Calculated properties

PBEsol gives HfSi₄C₅ [R3m, #160] a unit cell volume (hexagonal axes) of 341.2 Å³, a number of atoms in the cell of 30 and a volume per atom of 11.37 Å³.
MACE-MPA-0 (machine-learned potential) predicts that Ca₂In₂O₅ [I-42m, #121] has a unit cell volume (18 atoms) of 275.6 Å³.
r²SCAN+rVV10 gives ordered AuI₀.₇₅Cl₀.₂₅ [Cmm2, #35] a unit cell volume (16 atoms) of 480.5 Å³ and a volume per atom of 30.03 Å³.
r2SCAN predicts that Ba₄Mn₆BiSbAs₆ [P4mm, #99] has a unit cell volume (Z = 1) of 458.3 Å³ and a volume per atom of 25.46 Å³.
r2SCAN gives RuIrP [F-43m] a unit cell volume of 169.0 Å³ and a number of atoms in the cell of 12.
PBEsol gives ordered Sr₀.₅Ca₀.₅ZrO₃ [Imm2, #44] a unit cell volume (20 atoms) of 265.6 Å³ and a volume per atom of 13.28 Å³.
GFN1-xTB (tight binding) gives alpha-titanium(III) oxide a unit cell volume (hexagonal axes, 30 atoms) of 283.6 Å³.
r2SCAN gives silver gallium sulfide (AgGaS₂) [I4/mcm, #140] a unit cell volume of 308.8 Å³, a number of atoms in the cell of 16 and a volume per atom of 19.30 Å³.
PBE0 predicts that Si₂AsPCl₂ [P2₁, #4] has a unit cell volume (12 atoms) of 322.9 Å³.
r2SCAN gives ordered Sn₀.₅Ge₀.₅Pb₂ [P3m1, #156] a unit cell volume (12 atoms) of 450.3 Å³.
r2SCAN gives Ir₅Bi [P4/nmm, #129] a unit cell volume of 1056 Å³, a number of atoms in the cell of 60 and a volume per atom of 17.60 Å³.
PBEsol predicts that TiGeO4 [I-4m2] has a unit cell volume of 133.4 Å³, a number of formula units Z of 2 and a volume per atom of 11.11 Å³.
PET-OMAD-S+D3(BJ) (machine-learned potential) predicts that ordered SnS₁.₅Te₀.₅ [R-3m, #166] has a unit cell volume (hexagonal axes) of 853.1 Å³, a number of atoms in the cell of 36 and a volume per atom of 23.70 Å³.
r2SCAN predicts that VCrPt₁₄ [Imm2, #44] has a unit cell volume of 485.0 Å³ and a number of formula units Z of 2.
r2SCAN gives Ba₂ZrNbO₆ [P4/mmm, #123] a unit cell volume (10 atoms) of 143.3 Å³.
r2SCAN predicts that Fe4Al3 [I4/mmm] has a unit cell volume of 178.0 Å³ and a number of formula units Z of 2.